Compound, Symmetry, Functional, Mass density [g/cm^3], E_compound − E_competing phases [meV atom⁻¹], Energy of cohesion [eV atom⁻¹], N(E_F) [per eV per atom]
orthorhombic BiMoS3, Amm2, r2SCAN+rVV10, 6.31, 60, 4.24, 0.39